Calculated properties

Compound & Space group & System & lab value & Theory & Calculated band gap E$_g$ [eV] \\
\hline
ZnGa2TiO6 & Cm & no spin & - & r²SCAN & 2.68 \\
intermetallic Ca$_2$In$_6$Sn & P-3m1 & - & - & r²SCAN & 0.00 \\
Mn$_2$ZnAs$_2$ (manganese zinc arsenide) & P-3m1 & geometry optimized with r2SCAN & - & PBEsol with its own U and V & 0.67 \\
Sr$_4$Au$_3$Sb (strontium gold antimonide) & I4/mmm & - & - & HSE & 0.00 \\
C$_8$H$_8$Br$_4$ & P2$_1$/c & (001) in-plane biaxial strain of +2.25%, no out-of-plane cell relaxation & - & TPSSh & 4.34 \\
CdS & P63mc & - & CdS (β): band gap = 2.5 eV (single crystal) & HSE & 2.18 \\
CaPd$_2$SiAs & Fmm2 & - & - & HISS & 0.00 \\
SnBrI & Pnma & (001) plane strained biaxially by +0.5% & - & rVV10 & 2.11 \\
intermetallic Mg$_5$Ir$_6$Al & Immm & - & - & HISS & 0.00 \\
C$_6$H$_7$O$_2$P & Pna2$_1$ & - & - & r²SCAN+rVV10 & 4.28 \\
α-NaFeO2-type SrHfN$_2$ & - & - & - & GGA-PBEsol & 0.25 \\
NH$_4$I & P4/nmm & - & - & HSE & 4.70 \\
Ba4P2O & Cmce & +1% biaxial strain in the (001) plane & - & HSE & 1.59 \\
intermetallic YNiIn & C2/m & - & - & MS0 & 0.00 \\
Cu$_4$TiTe$_4$ (copper titanium telluride) & P-43m & - & - & r²SCAN & 1.17 \\
Ge$_2$SiSe$_4$ & P2$_1$/c & - & - & HSE & 2.05 \\